DFT results

We ran PBEsol on In3P2As (Cc, monoclinic) and found that its volume of the unit cell is 631.0 Å³ and its number of atoms in the cell is 24. When alpha-rhombohedral B is calculated with PET-OMAD-S (machine-learned potential), the unit cell volume (hexagonal axes, 36 atoms) is 258.0 Å³. We ran PBEsol on CaZnF4 (P4/mmm, tetragonal) and found that its unit cell volume is 70.69 Å³ and its number of atoms in the cell is 6. When Y3B (R-3m) is calculated with PET-OMat-S (machine-learned potential), the unit cell volume (hexagonal axes) is 323.4 Å³ and the number of formula units Z is 3. When Sc6As2S (C2/m, monoclinic) is calculated with r2SCAN, the unit cell volume is 365.8 Å³ and the number of formula units Z is 2. When LaRu4P12 (Im-3, cubic) is calculated with PBEsol, at 300 K with vibrations, on the crystal relaxed again in that, the cell volume is 521.6 Å³, the number of formula units Z is 2 and the volume per atom is 15.34 Å³. We ran PET-OMat-S (machine-learned potential) on LaAu4Ge3 (P4/mmm, tetragonal) and found that its unit cell volume (8 atoms) is 168.2 Å³. We ran HSE06 on Cs3SF (Pm-3m) and found that its volume of the unit cell is 183.0 Å³ and its number of atoms in the cell is 5. We ran r2SCAN on Mo3Tc2Si3 (P63/mcm) and found that its cell volume V is 223.2 Å³, its number of formula units Z is 2 and its volume per atom is 13.95 Å³. When CdMo6S8 (P-1) is calculated with r2SCAN, the cell volume V is 299.1 Å³, the number of formula units Z is 1 and the volume per atom is 19.94 Å³. When ZrSSe (Pmn21) is calculated with LDA, the unit cell volume is 275.8 Å³ and the number of formula units Z is 4. We ran PBEsol on KTaO3 (Pm-3m, cubic) and found that its unit cell volume is 63.30 Å³, its number of atoms in the cell is 5 and its volume per atom is 12.66 Å³. When Al3SbAs2 (I-4m2, tetragonal) is calculated with PBEsol, the unit cell volume (12 atoms) is 299.4 Å³. When Zn5S2Se2Te (I-4m2, tetragonal) is calculated with PBEsol, the unit cell volume is 442.3 Å³ and the number of formula units Z is 2. We ran r2SCANh on Li2HgGeO4 (I-42m, tetragonal) and found that its cell volume V is 186.2 Å³ and its number of formula units Z is 2. When NaAuSrSe2 (P2/c, monoclinic) is calculated with r2SCAN, the unit-cell volume is 275.2 Å³, the number of formula units Z is 2 and the volume per atom is 27.52 Å³. We ran r2SCAN on RbCrH2O (C2, monoclinic) and found that its unit-cell volume (40 atoms) is 562.4 Å³. When Sr2NaAuO4 (P4/mmm, tetragonal) is calculated with SevenNet-l3i5 (machine-learned potential), the cell volume V is 123.8 Å³ and the number of atoms in the cell is 8. We ran r2SCAN on RuRhCuSi (F-43m, cubic) and found that its unit cell volume (Z = 4) is 199.0 Å³. We ran r2SCAN on Nb2V3Si4 (P21/c, monoclinic) and found that its conventional cell volume (Z = 2) is 250.9 Å³. We ran r2SCAN on LiMg3La2Pd4 (C222, orthorhombic) and found that its unit cell volume is 420.2 Å³ and its number of atoms in the cell is 20. When RbAsTe2 (R3m) is calculated with r2SCAN, the conventional cell volume (hexagonal axes, 12 atoms) is 408.9 Å³. We ran optPBE-vdW on CaTlInBr2Cl2 (Cm, monoclinic) and found that its cell volume V is 453.8 Å³ and its number of atoms in the cell is 14. When GaPSe2S2 (P21/c, monoclinic) is calculated with r2SCAN+rVV10, the conventional cell volume is 592.8 Å³ and the number of formula units Z is 4.